| compound | space group | method | result |
|---|---|---|---|
| Cs3Pb2CdCl9 | P-3m1 | r2SCAN+rVV10 shifted to the HSE06 gap | long-wavelength limit of the optical refractive index n_∞ 1.87; high-frequency relative permittivity 3.51; index of refraction n for 589 nm light 1.94; Δn(λ → ∞) 0.001; double refraction for 589 nm light 0.002; Abbe number 18 |
| monoclinic Rb2Li2ThO4 | No. 12 | r2SCAN shifted to the HSE06 gap | long-wavelength limit of the optical refractive index n_∞ 1.78; high-frequency relative permittivity 3.17; index of refraction n for 589 nm light 1.81; Δn(λ → ∞) 0.043; double refraction for 589 nm light 0.046; Abbe number 42 |
| cubic Sc2WH6 | No. 225 | r2SCAN shifted to the HSE06 gap | long-wavelength limit of the optical refractive index n_∞ 3.22; high-frequency relative permittivity 10.4; index of refraction n for 589 nm light 3.64; photon energy at which the direct absorption coefficient reaches 1 μm⁻¹ 1.58 eV; computed absorption onset energy minus bandgap 0.06 eV; photon energy at which the direct absorption coefficient reaches 10 μm⁻¹ 1.76 eV |
| monoclinic Na2OsO5(O2) | No. 4 | r2SCAN shifted to the HSE06 gap | long-wavelength limit of the optical refractive index n_∞ 1.84; high-frequency relative permittivity 3.39; index of refraction n for 589 nm light 1.93; Δn(λ → ∞) 0.297; double refraction for 589 nm light 0.367; Abbe number 11 |
| tetragonal Li3PaO4 | No. 139 | r2SCAN shifted to the HSE06 gap | long-wavelength limit of the optical refractive index n_∞ 1.89; high-frequency relative permittivity 3.59; index of refraction n for 589 nm light 1.92; Δn(λ → ∞) 0.084; double refraction for 589 nm light 0.085; Abbe number 45 |
| monoclinic ZnTiNb2O8 | No. 3 | r2SCAN shifted to the HSE06 gap | long-wavelength limit of the optical refractive index n_∞ 2.30; high-frequency relative permittivity 5.28; index of refraction n for 589 nm light 2.38; Δn(λ → ∞) 0.190; double refraction for 589 nm light 0.217; Abbe number 22 |
| monoclinic NaCdMnCl5 | No. 15 | r2SCAN+U+rVV10 shifted to the HSE06 gap | long-wavelength limit of the optical refractive index n_∞ 1.73; high-frequency relative permittivity 3.00; index of refraction n for 589 nm light 1.76; Δn(λ → ∞) 0.013; double refraction for 589 nm light 0.015; Abbe number 36 |
| Cs2SiTe2S | C2/m | r2SCAN+rVV10 shifted to the HSE06 gap | long-wavelength limit of the optical refractive index n_∞ 2.08; high-frequency relative permittivity 4.34; index of refraction n for 589 nm light 2.20; Δn(λ → ∞) 0.234; double refraction for 589 nm light 0.321; Abbe number 12 |
| orthorhombic Sr2TeO5 | No. 63 | r2SCAN shifted to the HSE06 gap | long-wavelength limit of the optical refractive index n_∞ 1.76; high-frequency relative permittivity 3.09; index of refraction n for 589 nm light 1.79; Δn(λ → ∞) 0.010; double refraction for 589 nm light 0.014; Abbe number 38 |
| monoclinic Ca3NBr3 | No. 11 | r2SCAN+rVV10 shifted to the HSE06 gap | long-wavelength limit of the optical refractive index n_∞ 1.97; high-frequency relative permittivity 3.86; index of refraction n for 589 nm light 2.03; Δn(λ → ∞) 0.008; double refraction for 589 nm light 0.005; Abbe number 21 |
| TlIrCl6 | R-3m | r2SCAN shifted to the HSE06 gap + spin-orbit coupling | long-wavelength limit of the optical refractive index n_∞ 2.17; high-frequency relative permittivity 4.69; index of refraction n for 589 nm light 1.79; Δn(λ → ∞) 0.745; double refraction for 589 nm light 0.010; photon energy at which the direct absorption coefficient reaches 1 μm⁻¹ 1.80 eV |
| Na5NbO5 | C2/c | r2SCAN shifted to the HSE06 gap | long-wavelength limit of the optical refractive index n_∞ 1.72; high-frequency relative permittivity 2.96; index of refraction n for 589 nm light 1.76; Δn(λ → ∞) 0.054; double refraction for 589 nm light 0.066; Abbe number 29 |
| CaVMoO6 | Cc | r2SCAN+U shifted to the HSE06 gap | long-wavelength limit of the optical refractive index n_∞ 2.17; high-frequency relative permittivity 4.69; index of refraction n for 589 nm light 2.27; Δn(λ → ∞) 0.297; double refraction for 589 nm light 0.355; photon energy at which the direct absorption coefficient reaches 1 μm⁻¹ 2.69 eV |
| orthorhombic CsTl2SrCl5 | No. 71 | r2SCAN shifted to the HSE06 gap + spin-orbit coupling | long-wavelength limit of the optical refractive index n_∞ 1.78; high-frequency relative permittivity 3.16; index of refraction n for 589 nm light 1.82; Δn(λ → ∞) 0.066; double refraction for 589 nm light 0.074; Abbe number 25 |
| monoclinic Zn2Ni3O8 | No. 12 | r2SCAN+U shifted to the HSE06 gap | long-wavelength limit of the optical refractive index n_∞ 2.78; high-frequency relative permittivity 7.72; index of refraction n for 589 nm light 3.13; Δn(λ → ∞) 0.211; double refraction for 589 nm light 0.315; photon energy at which the direct absorption coefficient reaches 1 μm⁻¹ 2.62 eV |
| tetragonal copper chromite (CuCr2O4) | No. 141 | r2SCAN+U shifted to the HSE06 gap | long-wavelength limit of the optical refractive index n_∞ 2.47; high-frequency relative permittivity 6.10; index of refraction n for 589 nm light 2.97; Δn(λ → ∞) 0.133; double refraction for 589 nm light 0.494; photon energy at which the direct absorption coefficient reaches 1 μm⁻¹ 2.29 eV |
| orthorhombic CsYbI3 | No. 62 | r2SCAN shifted to the HSE06 gap + spin-orbit coupling | long-wavelength limit of the optical refractive index n_∞ 1.85; high-frequency relative permittivity 3.40; index of refraction n for 589 nm light 1.90; Δn(λ → ∞) 0.009; double refraction for 589 nm light 0.013; Abbe number 15 |
| monoclinic BiPCl | No. 12 | r2SCAN shifted to the HSE06 gap + spin-orbit coupling | long-wavelength limit of the optical refractive index n_∞ 3.28; high-frequency relative permittivity 10.8; index of refraction n for 589 nm light 4.05; Δn(λ → ∞) 0.592; double refraction for 589 nm light 1.093; photon energy at which the direct absorption coefficient reaches 1 μm⁻¹ 1.15 eV |
| Cs3Rb2NpF9 | P-3m1 | r2SCAN shifted to the HSE06 gap | long-wavelength limit of the optical refractive index n_∞ 1.43; high-frequency relative permittivity 2.06; index of refraction n for 589 nm light 1.44; Δn(λ → ∞) 0.011; double refraction for 589 nm light 0.011; Abbe number 83 |
| monoclinic SrH2Cl2 | No. 12 | r2SCAN+rVV10 shifted to the HSE06 gap | long-wavelength limit of the optical refractive index n_∞ 1.56; high-frequency relative permittivity 2.45; index of refraction n for 589 nm light 1.58; Δn(λ → ∞) 0.063; double refraction for 589 nm light 0.066; Abbe number 49 |
| PdSnS4 | P2/m | r2SCAN+rVV10 shifted to the HSE06 gap | long-wavelength limit of the optical refractive index n_∞ 3.52; high-frequency relative permittivity 12.4; index of refraction n for 589 nm light 4.26; Δn(λ → ∞) 0.296; double refraction for 589 nm light 0.289; photon energy at which the direct absorption coefficient reaches 1 μm⁻¹ 1.45 eV |
| triclinic AgHg2InBr4 | No. 1 | r2SCAN+rVV10 shifted to the HSE06 gap | long-wavelength limit of the optical refractive index n_∞ 2.36; high-frequency relative permittivity 5.58; index of refraction n for 589 nm light 2.51; Δn(λ → ∞) 0.421; double refraction for 589 nm light 0.404; photon energy at which the direct absorption coefficient reaches 1 μm⁻¹ 1.54 eV |
| monoclinic CH3NH3SnI3 | No. 6 | r2SCAN shifted to the HSE06 gap + spin-orbit coupling | long-wavelength limit of the optical refractive index n_∞ 2.85; high-frequency relative permittivity 8.14; index of refraction n for 589 nm light 2.81; Δn(λ → ∞) 0.300; double refraction for 589 nm light 0.142; photon energy at which the direct absorption coefficient reaches 1 μm⁻¹ 0.48 eV |
| monoclinic AgBi3O6 | No. 14 | r2SCAN shifted to the HSE06 gap | long-wavelength limit of the optical refractive index n_∞ 2.50; high-frequency relative permittivity 6.26; index of refraction n for 589 nm light 2.83; Δn(λ → ∞) 0.086; double refraction for 589 nm light 0.183; photon energy at which the direct absorption coefficient reaches 1 μm⁻¹ 2.32 eV |
| monoclinic CeNbN3 | No. 11 | r2SCAN shifted to the HSE06 gap | long-wavelength limit of the optical refractive index n_∞ 2.96; high-frequency relative permittivity 8.74; index of refraction n for 589 nm light 3.67; Δn(λ → ∞) 0.162; double refraction for 589 nm light 0.412; photon energy at which the direct absorption coefficient reaches 1 μm⁻¹ 2.19 eV |
| monoclinic C10H12Br4N2Pb | No. 12 | r2SCAN+rVV10 shifted to the HSE06 gap | long-wavelength limit of the optical refractive index n_∞ 2.04; high-frequency relative permittivity 4.15; index of refraction n for 589 nm light 2.25; Δn(λ → ∞) 0.378; double refraction for 589 nm light 0.360; photon energy at which the direct absorption coefficient reaches 1 μm⁻¹ 1.38 eV |
| monoclinic Cs2Ca3(SO4)4 | No. 14 | r2SCAN shifted to the HSE06 gap | long-wavelength limit of the optical refractive index n_∞ 1.57; high-frequency relative permittivity 2.46; index of refraction n for 589 nm light 1.58; Δn(λ → ∞) 0.014; double refraction for 589 nm light 0.014; Abbe number 77 |
| monoclinic FrInP2S7 | No. 5 | r2SCAN+rVV10 shifted to the HSE06 gap | long-wavelength limit of the optical refractive index n_∞ 2.21; high-frequency relative permittivity 4.89; index of refraction n for 589 nm light 2.31; Δn(λ → ∞) 0.103; double refraction for 589 nm light 0.138; Abbe number 15 |
| monoclinic RbNiPdF6 | No. 5 | r2SCAN+U shifted to the HSE06 gap | long-wavelength limit of the optical refractive index n_∞ 1.55; high-frequency relative permittivity 2.40; index of refraction n for 589 nm light 1.58; Δn(λ → ∞) 0.082; double refraction for 589 nm light 0.096; Abbe number 19 |
| BaTeCl6 | C2/m | r2SCAN+rVV10 shifted to the HSE06 gap | long-wavelength limit of the optical refractive index n_∞ 2.22; high-frequency relative permittivity 4.94; index of refraction n for 589 nm light 2.43; Δn(λ → ∞) 0.167; double refraction for 589 nm light 0.197; Abbe number 5.8 |
| tetragonal manganese tetrafluoride (MnF4) | No. 109 | r2SCAN+U shifted to the HSE06 gap | long-wavelength limit of the optical refractive index n_∞ 1.75; high-frequency relative permittivity 3.06; index of refraction n for 589 nm light 1.79; Δn(λ → ∞) 0.022; double refraction for 589 nm light 0.028; Abbe number 27 |
| CsRb3In2Br6 | C2/m | r2SCAN+rVV10 shifted to the HSE06 gap | long-wavelength limit of the optical refractive index n_∞ 1.82; high-frequency relative permittivity 3.31; index of refraction n for 589 nm light 1.88; Δn(λ → ∞) 0.006; double refraction for 589 nm light 0.006; Abbe number 18 |